* W2Mo4C5Si in P3m1: r2SCAN+SOC volume of the unit cell (Z = 1) 132.8 Å³
* ordered La2Cu3Zn0.5Cd0.5Sn4 in #121: PET-MAD-S 1.6 (machine-learned potential) volume of the unit cell 884.5 Å³, number of atoms in the cell 40
* MgAg2 in Cmcm: EAM (force field) volume of the unit cell 224.3 Å³, number of atoms in the cell 12
* Zr3Ba4O10 in #139: r2SCAN volume of the unit cell 534.9 Å³, number of atoms in the cell 34
* Zn5S3Se2 in Cm: PET-OMat-S (machine-learned potential) volume of the unit cell 430.1 Å³, number of formula units Z 2
* HfTlS2Cl in #11: r2SCAN volume of the unit cell (10 atoms) 266.5 Å³, volume per atom 26.65 Å³
* Li3Al(BO3)2 in P-1: r2SCAN volume of the unit cell 227.8 Å³, number of atoms in the cell 24, volume per atom 9.490 Å³
* RbZn2BO3Br2 in R32: PBEsol volume of the unit cell (hexagonal axes) 623.9 Å³, number of formula units Z 3
* η2-CuAl in #12: PBE volume of the unit cell (20 atoms) 282.1 Å³
* Cd2ZnSTe2 in #156: PBEsol+SOC volume of the unit cell (Z = 1) 173.5 Å³
* VSi in #198: HISS volume of the unit cell (Z = 4) 101.3 Å³
* ordered PbSn2S1.5Se1.5 in #6: PET-OMat-S (machine-learned potential) volume of the unit cell 327.5 Å³, number of atoms in the cell 12, volume per atom 27.29 Å³
* SnCu2S2Se in #36: r2SCAN volume of the unit cell 505.0 Å³, number of formula units Z 4
* CdIn2Se4 (cadmium indium selenide) in #121: PBE volume of the unit cell (Z = 2) 418.5 Å³
* Y6C2NO3 in #12: BLYP volume of the unit cell 374.9 Å³, number of formula units Z 2
* Cu3Au-type Ir3Ta: PBEsol volume of the unit cell (Z = 1) 58.56 Å³